Simulation summary

| Compound | Symmetry | Method | Result |
|---|---|---|---|
| CrSi4P4 | P1 | r2SCAN | stiffness coefficient c44 73.3 GPa; stiffness coefficient c55 96.0 GPa; stiffness coefficient c66 86.2 GPa; stiffness coefficient c14 -6.8 GPa; stiffness coefficient c15 7.7 GPa; stiffness coefficient c16 10.0 GPa |
| SrCaPt2Ga4 | Amm2 | r2SCAN | stiffness coefficient c44 23.8 GPa; stiffness coefficient c55 28.7 GPa; stiffness coefficient c66 60.0 GPa |